DFT results

- LaYAl6 (space group P-6m2): DFT-PBEsol cell volume 163.4 Å³, number of atoms in the cell 8
- Mn3Al5 (space group Cmmm): DFT-r2SCAN cell volume (Z = 2) 226.4 Å³
- CoCu (space group P-6m2): DFT-PBEsol cell volume 21.73 Å³, number of atoms in the cell 2
- Ti2PtPdGa2 (space group P-6m2): TM cell volume (6 atoms) 90.28 Å³
- Cu2InAuSn2 (space group P-4m2): HISS cell volume 120.5 Å³, number of atoms in the cell 6
- Ta4Ti2N3 (space group C2/m): DFT-PBEsol cell volume (18 atoms) 228.0 Å³, volume per atom 12.67 Å³
- Ge9Si7 (space group Pm): CHGNet 0.3.0 (machine-learned potential) cell volume 356.9 Å³, number of formula units Z 1
- B2 CoAl: DFT-PBE cell volume (2 atoms) 23.32 Å³, volume per atom 11.66 Å³